First-principles data

At the r2SCAN with HSE06's shift level, amorphous Al55Hf45 oxynitride with 46% N (remark: a learned potential made the glass) shows a calculated optical band gap (Tauc) of 3.620 eV and an index of refraction (n) for 633 nm light of 2.169.
According to r2SCAN with HSE06's shift, amorphous Ge0.39Te0.32As0.29 (remark: a learned potential made the glass; this method failed a lab check: Tauc gap, between like materials) has a calculated optical band gap (Tauc) of 0.440 eV.
According to r2SCAN with HSE06's shift, amorphous Ta0.69Al0.26Ga0.05Ox (remark: a learned potential made the glass) has a calculated optical band gap (Tauc) of 4.769 eV and an index of refraction (n) for 633 nm light of 1.964.
At the r2SCAN with HSE06's shift level, amorphous In6Ge5Se89 (remark: a learned potential made the glass; this method failed a lab check: Tauc gap, between like materials) shows a calculated optical band gap (Tauc) of 1.39 eV.
According to r2SCAN with HSE06's shift, amorphous Ta71Ba29 oxide (remark: a learned potential made the glass) has a calculated optical band gap (Tauc) of 4.858 eV and an index of refraction (n) for 633 nm light of 1.990.
At the r2SCAN with HSE06's shift level, amorphous Se0.4Sb0.29Ge0.21In0.1 (remark: a learned potential made the glass; this method failed a lab check: Tauc gap, between like materials) shows a calculated optical band gap (Tauc) of 0.452 eV.
According to r2SCAN with HSE06's shift, amorphous Hf0.7Al0.16Si0.08Ba0.06Ox (remark: a learned potential made the glass) has a calculated optical band gap (Tauc) of 5.653 eV and an index of refraction (n) for 633 nm light of 1.976.
According to r2SCAN with HSE06's shift, amorphous Hf73Nb17La10 oxide (remark: a learned potential made the glass) has a calculated optical band gap (Tauc) of 4.50 eV and an index of refraction (n) for 633 nm light of 2.111.
At the r2SCAN with HSE06's shift level, amorphous Al0.51La0.36Zn0.13Ox (remark: a learned potential made the glass) shows a calculated optical band gap (Tauc) of 5.345 eV and an index of refraction (n) for 633 nm light of 1.855.
According to r2SCAN with HSE06's shift, amorphous Se0.59Ge0.36Si0.05 (remark: a learned potential made the glass; this method failed a lab check: Tauc gap, between like materials) has a calculated optical band gap (Tauc) of 1.298 eV.
At the r2SCAN with HSE06's shift level, amorphous Al0.59B0.25Ti0.16Ox (remark: a learned potential made the glass) shows a calculated optical band gap (Tauc) of 4.360 eV and an index of refraction (n) for 633 nm light of 1.758.
At the r2SCAN with HSE06's shift level, amorphous silicon aluminum oxynitride (Si0.84Al0.16O0.591N0.886) (remark: a learned potential made the glass) shows a calculated optical band gap (Tauc) of 4.899 eV and an index of refraction (n) for 633 nm light of 1.859.
At the r2SCAN with HSE06's shift level, amorphous Al0.53Ge0.36Sr0.11Ox (remark: a learned potential made the glass) shows a calculated optical band gap (Tauc) of 4.605 eV and an index of refraction (n) for 633 nm light of 1.709.
According to r2SCAN with HSE06's shift, amorphous B0.33Si0.31Ca0.27Al0.09Ox (remark: a learned potential made the glass) has a calculated optical band gap (Tauc) of 6.792 eV and an index of refraction (n) for 633 nm light of 1.569.
At the r2SCAN with HSE06's shift level, amorphous Ge0.43Se0.38Te0.19 (remark: a learned potential made the glass; this method failed a lab check: Tauc gap, between like materials) shows a calculated optical band gap (Tauc) of 0.904 eV.
At the r2SCAN with HSE06's shift level, amorphous silicon zirconium oxynitride (Si0.82Zr0.18O0.255N1.163) (remark: a learned potential made the glass) shows a calculated optical band gap (Tauc) of 3.575 eV and an index of refraction (n) for 633 nm light of 2.104.
According to r2SCAN with HSE06's shift, amorphous Ge0.49Se0.32Ga0.19 (remark: a learned potential made the glass; this method failed a lab check: Tauc gap, between like materials) has a calculated optical band gap (Tauc) of 0.707 eV.
At the r2SCAN with HSE06's shift level, amorphous Ta0.55Al0.34Ba0.11Ox (remark: a learned potential made the glass) shows a calculated optical band gap (Tauc) of 4.898 eV and an index of refraction (n) for 633 nm light of 1.886.
According to r2SCAN with HSE06's shift, amorphous Si0.57Ca0.43Ox (remark: a learned potential made the glass) has a calculated optical band gap (Tauc) of 6.261 eV and an index of refraction (n) for 633 nm light of 1.605.
According to r2SCAN with HSE06's shift, amorphous Si0.6P0.24B0.16Ox (remark: a learned potential made the glass) has a calculated optical band gap (Tauc) of 7.829 eV and an index of refraction (n) for 633 nm light of 1.485.
According to r2SCAN with HSE06's shift, amorphous Si0.84P0.11B0.05Ox (remark: a learned potential made the glass) has a calculated optical band gap (Tauc) of 7.966 eV and an index of refraction (n) for 633 nm light of 1.457.
At the r2SCAN with HSE06's shift level, amorphous silicon aluminum boron oxynitride (Si0.85Al0.09B0.06O0.558N0.911) (remark: a learned potential made the glass) shows a calculated optical band gap (Tauc) of 4.851 eV and an index of refraction (n) for 633 nm light of 1.839.
At the r2SCAN with HSE06's shift level, amorphous Ti61Ta28Nb6Ba5 oxide (remark: a learned potential made the glass) shows a calculated optical band gap (Tauc) of 4.173 eV and an index of refraction (n) for 633 nm light of 2.276.